r²SCAN predicts that hexagonal Rh5B4 [P63/mmc] has a unit-cell volume of 193.5 Å³, a number of formula units Z of 2 and a volume per atom of 10.75 Å³.

r²SCAN gives monoclinic La2Ti2Si2O11 [C2/m] a cell volume (Z = 4) of 854.8 Å³.